Simulation summary

Cs2PbCl4 in C2/m was studied in PET-OMat-S (machine-learned potential), where its conventional cell volume equals 523.3 Å³, its number of atoms in the cell equals 14 and its volume per atom equals 37.38 Å³. Tl3Br2I in P-6m2 was studied in GGA-PBEsol, where its unit-cell volume equals 219.8 Å³ and its number of atoms in the cell equals 6. Within GGA-PBEsol, TaO2Br in P4/mmm is found to have a unit cell volume of 78.20 Å³, a number of atoms in the cell of 4 and a volume per atom of 19.55 Å³. Within LAK, AlGaN2 (aluminum gallium nitride) in P3m1 is found to have a cell volume of 44.52 Å³ and a number of formula units Z of 1. intermetallic Ta3Mo5 in Pmmm was studied in AM05, where its unit-cell volume equals 128.3 Å³, its number of atoms in the cell equals 8 and its volume per atom equals 16.03 Å³. Within GGA-PBE, CsBaIr in Pnma is found to have a unit-cell volume (Z = 4) of 422.8 Å³. Within GGA-PBEsol, intermetallic SrNa in Pm-3m is found to have a unit cell volume (Z = 1) of 88.38 Å³ and a volume per atom of 44.19 Å³. Within r2SCAN+rVV10, Nb2WVS8 (niobium tungsten vanadium sulfide) in Cmmm is found to have a unit cell volume of 464.0 Å³ and a number of formula units Z of 2.